BaFeNiP2 (space group Imm2); PBEsol+DMFT; largest screened d-shell local moment in the paramagnetic phase: 0.670 μ_B; largest instantaneous d-electron local moment: 1.827 μ_B
OsFr5O6 (space group C2/m); r²SCAN; electron effective mass: 1.90 m_e
Al2Pt4HfSc (space group P-6m2); r²SCAN; B0: 180 GPa
AlBN2 (space group P3m1), at 4 GPa; AM05; volume: 8.1 A^3/atom
ordered BeGeAs1.5P0.5 (space group C2); r²SCAN (remark: without LO-TO splitting); highest-frequency Γ mode without LO–TO splitting: 570 cm^-1
AlBiCa2O6 (space group P21/c); r²SCAN; second-order elastic constant C44: 108 GPa; second-order elastic constant C55: 86.0 GPa; second-order elastic constant C66: 80.1 GPa; second-order elastic constant C15: 4.5 GPa; second-order elastic constant C25: 12.0 GPa; second-order elastic constant C35: -15.5 GPa
C6H12CaO12S2 (space group P-1); r2SCAN+rVV10; in-plane electron mass: 12 m_e; conduction-band density-of-states effective mass: 6.4 m_e; conduction-band effective DOS at 300 K: 4e+20 cm^-3; energy offset of the second conduction band from the first: 0.03 eV; hole mass: 12 m_e; intralayer hole effective mass: 7.7 m_e
La3Bi (space group Pm-3m); r2SCAN+rVV10; occupation n_6p per Bi atom: 3.5; mean energy of the filled bismuth 6p states measured from the Fermi level: -2.74 eV
CuPt6Mo (space group P4/mmm); r²SCAN; net magnetic moment μ: 0.00 μB/atom
PmTlGeCl6 (space group P-31c); HSE (remark: 4f levels left out); theoretical bandgap energy: 4.44 eV
LiCu2Se2 (space group P-4m2); r²SCAN; modulus of rigidity: 11 GPa; modulus of elasticity in tension: 31 GPa
Im-3m Nb(110) on Pbca HfO2(010), fit 2; r2SCAN+rVV10 (remark: this method failed a lab check: work of separation); work per unit area to separate the interface into two free surfaces: 2.77 J/m2
CuCa2Ge3 (space group Fmmm); r²SCAN; imaginary dielectric function ε2 (interband only) at 3 eV: 14; imaginary dielectric function ε2 (interband only) at 5 eV: 6.9
HfSnS3 (space group Pnma); r2SCAN+rVV10 and r2SCAN; electron Fröhlich parameter αe: 1.95; electron polaron binding energy: 54 meV; electron polaron mass: 1.4 m_e; αh: 1.42; binding energy of the hole polaron: 41 meV; hole-polaron mass m_pol: 0.81 m_e
Ca2PdSi2 (space group P4/mbm); r²SCAN; absolute value of the nuclear quadrupole coupling constant of palladium: 63.7 MHz; highest ν_NQR(Pd): 19.1 MHz; silicon electric field gradient (Vzz): -4.53 ×10²¹ V/m²; Si quadrupolar asymmetry parameter ηQ: 0.34
LiRhPtGa (space group F-43m); r²SCAN; imaginary dielectric function ε2 (interband only) at 0.5 eV: 14; imaginary dielectric function ε2 (interband only) at 0.75 eV: 16; imaginary dielectric function ε2 (interband only) at 1 eV: 19; imaginary dielectric function ε2 (interband only) at 1.25 eV: 19; imaginary dielectric function ε2 (interband only) at 1.5 eV: 22; imaginary dielectric function ε2 (interband only) at 2 eV: 19
GeS2 (germanium disulfide) (space group Fdd2), [010] axis strained by +1.6%, remaining dimensions unchanged; GGA-PBEsol; average nearest-neighbor distance ⟨dNN⟩: 2.231 Å; minimum first-shell distance around S: 2.228 Å; d_max from S to its first coordination shell: 2.243 Å
TiAg2Te3 (space group C2/m); r²SCAN; r2SCAN gap without SOC: 0.19 eV
ilmenite-type VCuO3 (space group R-3), temperature: 300, carriers: holes, doping: 19; r2SCAN+U; AMSET-calculated p-type mobility at 300 K along the axis with the second-highest mobility: 4 cm²/Vs; relative contribution of polar optical phonons to hole scattering in the pure crystal at 300 K: 65 %; polar optical phonon scattering rate of holes in the pure crystal at 300 K: 84.5 per ps; μp from AMSET at 300 K and 10¹⁹ holes/cm³: 3 cm²/Vs; p-type conductivity at p = 10¹⁹ cm⁻³ and 300 K (AMSET): 4 S/cm; valence-band deformation potential: 2.4 eV
TiSi2O6 (space group C2/c), valence-band holes; HSE06+SOC; thermoelectric power (TEP) at 600 K with doping of 1e+18 per cubic centimetre: 746 μV/K; thermoelectric power (TEP) at 600 K with doping of 1e+19 per cubic centimetre: 547 μV/K; thermoelectric power (TEP) at 600 K with doping of 1e+20 per cubic centimetre: 349 μV/K; thermoelectric power (TEP) at 600 K with doping of 1e+21 per cubic centimetre: 157 μV/K
PtCa2Si3 (space group P6/mmm); r²SCAN; free-carrier plasma energy without interband screening: 3.30 eV; smallest principal value of unscreened ħω_p: 3.03 eV; energy of the lowest plasmon mode: 1.29 eV; width of the transparency window above the plasmon: 0.00 eV; solar-weighted absorptance of an optically thick sample: 55 %; T_vis of a 10 nm film: 35 %
Ga2NiY (space group R-3m), at the lattice parameters of YNiSi2; HSE12; N(E) within ~0.2 eV of EF: 0.317 states/eV per atom; average band velocity magnitude at EF: 6.949 10⁵ m/s
Be4PbSSe4 (space group I-4m2); r²SCAN; enthalpy of formation: -0.79 eV per atom
P4/nmm CaHCl(001) on a Fm-3m NaCl(100) substrate; r2SCAN+rVV10; work per unit area to separate the interface into two free surfaces: 0.455 J/m2; closest atomic contact across the interface: 2.66 Å; interface dipole Δ: 0.595 eV
Sc3AlN4 (space group C2/m); r²SCAN; lowest Γ-point phonon frequency excluding acoustic modes (imaginary reported as negative): 192.9 cm^-1; directionally averaged lattice thermal conductivity κL at 300 K: 13.65 W m-1 K-1; mean phonon thermal conductivity κph at 300 K, excluding phonon-isotope scattering: 13.65 W m-1 K-1
ordered Ge0.5Si0.5 (space group P-6m2), T/K = 600; r²SCAN; phonon frequency below which 50% of the heat is carried for a grain size of 100 nm: 102 cm^-1; phonon frequency below which 90% of the heat is carried for a grain size of 100 nm: 188 cm^-1
Bi2BaO6 (space group P-31m), (10-11)-oriented surface; r²SCAN; surface formation energy: 0.71 J/m2
La2AsSe (space group P4/mmm); GGA-PBEsol; volume: 27.8 A^3/atom
Zn4FeTi (space group F-43m); r2SCAN+SOC; orbital magnetic moment of titanium with spins along the a axis: -0.031 μ_B; orbital magnetic moment of iron with spins along the a axis: 0.051 μ_B
Bi6GeTe10 (space group R-3m), valence-band holes; HSE06+SOC; thermoelectric power (TEP) at 900 K with doping of 1e+19 per cubic centimetre: 22 μV/K; thermoelectric power (TEP) at 900 K with doping of 1e+20 per cubic centimetre: 157 μV/K
CoV2Ti (space group Immm); r²SCAN; enthalpy of formation: -0.13 eV per atom
Ta2Zr3N4 (space group P63/mmc); r²SCAN; enthalpy of formation: -1.59 eV per atom